## Hf4ZrS3 (space group P-6m2)
DFT (r2SCAN) results
density: 9.84 g/cm³
cohesive energy: 6.34 eV/atom
states at Fermi level: 0.391 per eV per atom

## TaNbAl6 (space group C2/m), neutral Al vacancy (next to 8 Al, 3 Nb and 1 Ta), supercell size: 24 atoms, reference: pure elements
DFT (PBEsol) results
defect formation energy: 2.8 eV

## ZrTiF6 (space group Fm-3m)
r²SCAN+U results
largest atomic moment: 1.38 μB
magnetisation: 0.00 T
lead of parallel spins over the best other order: -3 meV per magnetic atom

## LiScHf2N4 (space group I-4m2)
DFT (r2SCAN) results
net moment: 0.0 μB per atom

## CoRhAl3 (space group P3m1)
DFT (r2SCAN) results
lowest optical phonon at the zone centre (negative if imaginary): 187.4 cm⁻¹

## alpha-lithium magnesium nitride (space group F-43m)
DFT (PBEsol) results
volume: 10 Å³ per atom

## rock-salt scandium bismuthide (space group Fm-3m)
DFT (r2SCAN) results
volume: 27 Å³ per atom

## Na3Fe2N4 (space group P-1)
DFT (r2SCAN) results
volume: 13 Å³ per atom

## SiBrCl (space group P2_1/m), temperature: 300, carriers: holes, doping: 19
DFT (r2SCAN) results
electronic permittivity, as AMSET was given it: 3.4

## rock-salt strontium selenide, -3% (001) biaxial strain
DFT (PBEsol) results
remark: without LO-TO splitting
top optical phonon: 168 cm⁻¹
observed: unstrained SrSe (Fm-3m): zone-centre TO phonon = 141 cm⁻¹

## WMo5Pt2 (space group P-4m2)
PET-OMat-S (machine-learned potential) results
energy of formation: -0.1 eV per atom

## RbGdHgS3 (space group Cmcm)
DFT (r2SCAN) results
volume: 28 Å³ per atom